First-principles data

## PtHfSe$_{2}$Te$_{2}$ (P3m1), on the lattice of TiPtSe2Te2
HSE06+D3(BJ) results
density of states within about 0.2 eV of the Fermi energy: 0.078 states/eV per atom

## BaCdOS (P63mc)
PBEsol+U results
Voigt–Reuss–Hill shear modulus: 22.05 GPa
isotropic Young's modulus in the Voigt–Reuss–Hill (VRH) scheme: 58.55 GPa
elastic tensor component C$_{11}$: 95.93 GPa
elastic tensor component C$_{12}$: 51.35 GPa
elastic tensor component C$_{13}$: 41.65 GPa

## Fe5AlS8 (F-43m), double counting: fixed, bands: r2scan, kelvin: 600, wavelength: 5000
r²SCAN+DMFT at 600 K with no U on the anions and a fixed double counting results
E$_{g}$ from paramagnetic DMFT optics: 0.0 eV
DMFT reflectance at 5000 nm: 76 %
DMFT absorption coefficient at 5000 nm: 17.9 per μm
DMFT optical spectral weight below 0.5 eV relative to band theory: 87 %
solar absorptance α$_{s}$ of a planar surface (DMFT): 61 %
visible light transmittance of a 10 nm metal film (DMFT): 45 %

## NbTaBaO$_{6}$ (Cm)
r²SCAN results
electron effective mass: 1.32 m0

## inverse spinel Ga$_{2}$MgO$_{4}$ (Imma), chlorine at the oxygen position (ClO), site 8i at 0.24 0.25 0.0
r²SCAN with HSE06 band edges results
remark: further charges may be stable
ε(0/+1) − E$_{v}$: 4.51 eV
E$_{c}$ − ε(0/+1): 0.04 eV

## Au$_{4}$ScCa$_{3}$ (P4/mmm), -4.5% biaxial strain in the (001) plane, other dimensions held
r²SCAN results
avg. NN distance r$_{NN}$: 2.949 Å
distance from gold to the closest atom in its first coordination shell: 2.840 Å
maximum first-shell bond length around gold: 3.095 Å

## L12 TiPt3 (Pm-3m), Cr substituting for Ti, 1 in 8
PBEsol+DMFT results
largest screened d-shell local moment in the paramagnetic phase: 4.322 Bohr magnetons
maximum equal-time d-shell moment: 4.406 Bohr magnetons

## ordered Hf$_{0.125}$Ti$_{0.875}$N (Fm-3m), neutral hafnium vacancy (VHf), Hf-rich
r²SCAN results
E$_{f}$ (unrelaxed): 3.77 eV
change in total magnetic moment: 0.0 Bohr magnetons

## diamond-cubic Ge (Fd-3m), In on Ge's site next to S on Ge's site
HSE06 results
defect magnetic moment μ in the q = +1 state: 0 Bohr magnetons
defect magnetic moment μ in the q = 0 state: 1 Bohr magnetons

## TlRb$_{2}$Sb$_{2}$ (C2/m)
r²SCAN+rVV10 results
centre of gravity of the occupied Sb 5s states with respect to the Fermi energy: -8.83 eV
5p-projected electron count per Sb site in the occupied bands: 3.8
centre of gravity of the occupied Sb 5p states with respect to the Fermi energy: -1.94 eV

## ScBiO$_{4}$ (P2/c)
r²SCAN results
mean Bader atomic volume of bismuth: 12.6 Å³
mean Bader atomic volume of scandium: 8.5 Å³
mean Bader atomic volume of oxygen: 13.7 Å³

## CuP2CrSe6 (C2)
rev-vdW-DF2 results
heat of formation: -0.19 eV/atom